Within r²SCAN+rVV10, Ba₃Y₃ScSe₈ (R3̄m) is found to have an energy above hull of 47 meV/atom, a cohesive energy of 5.23 eV/atom, a states at Fermi level of 0.30 per eV per atom, an unenhanced Sommerfeld coefficient of 10.6 mJ/(mol K²) and a density of 5.06 g/cm³.